Simulation summary

Q: What does PET-OMAD-S+D3(BJ) (machine-learned potential) give for BiSb3Se2Te4 (space group Pm)?
A: The conventional cell volume is 284.7 Å³ and the number of formula units Z is 1.

Q: What does LAK give for delta′-NbN (space group P63/mmc)?
A: The cell volume V is 43.80 Å³ and the number of atoms in the cell is 4.

Q: What does HSE06 give for VTaN2 (space group Cmc2_1)?
A: The conventional cell volume (Z = 4) is 153.2 Å³.

Task: estimate the r²SCANh result for PtMg3SiS7 (space group P6_3).
Answer: volume of the conventional unit cell 475.2 Å³ and number of formula units Z 2